According to HSE06, Co2La2Ca (space group P2/m, #10) (remark: doubtful: this method may have relaxed the cell to another structure than the given one) has a volume of 27.2 Å³ per atom.
At the r2SCAN level, Mo4C2SiGe (space group P-6m2, #187) shows a volume of 13.0 Å³ per atom.
At the r2SCAN level, ZrZnF6 (space group R-3, #148) shows a volume of 14.4 Å³ per atom.
At the r2SCAN level, Y2PtGa (space group P4/mmm) shows a volume of 22.0 Å³ per atom.